Calculated properties

Formula & Symmetry & Case & Method & Remark & Result \\
\hline
Sc$_{3}$Rh$_{4}$Sb$_{3}$ & Imm2 & - & r2SCAN & - & bulk modulus 138 GPa \\
Hf2NiGa3 & R-3m & (02-21) surface & r2SCAN & - & surface energy 1.70 J/m² \\
VSn4 & Im-3m & - & r2SCAN & - & states at Fermi level with spin-orbit coupling 0.38 per eV per atom \\
Fr$_{3}$LiIrO$_{4}$ & C2/c & Mössbauer signal from 193Ir nuclei & r2SCAN & - & isomer shift against Ir metal (Ir) 1.75 mm/s \\
CsAg$_{2}$SnCl$_{8}$ & P-1 & - & r2SCAN+rVV10 & - & mean electron mass 0.97 electron masses \\
Fm-3m KI (110)/P6$_{3}$/mmc SrCuAs (10-12) junction, coincidence cell 2 & - & - & r2SCAN+rVV10 & - & work of separation 0.468 J/m²; shortest distance across 2.78 Å; interface dipole -1.00 eV \\
RbLiO & I41/acd & - & HSE06 & - & calculated band gap 3.73 eV \\
C$_{6}$H$_{4}$BrCu$_{2}$N$_{5}$ & Cc & - & r2SCAN + spin-orbit coupling & The undoped crystal's own electrons and holes change the coefficient by 10 μV/K or more up to 10¹⁸ per cm³ at 900 K, and the second set's often at heavier doping and lower temperature too. Those values hang on the gap, and on giving electrons and holes the same relaxation time. r2SCAN usually makes a gap too narrow & undoped conductivity over relaxation time (best conducting, 600 K) 3.4e-05 ×10¹⁸ per Ω m s; undoped conductivity over relaxation time (best conducting, 900 K) 0.0032 ×10¹⁸ per Ω m s; undoped conductivity over relaxation time (second, 600 K) 1.9e-05 ×10¹⁸ per Ω m s; undoped conductivity over relaxation time (second, 900 K) 0.0015 ×10¹⁸ per Ω m s; undoped conductivity over relaxation time (third, 600 K) 1.5e-05 ×10¹⁸ per Ω m s; undoped conductivity over relaxation time (third, 900 K) 0.0014 ×10¹⁸ per Ω m s \\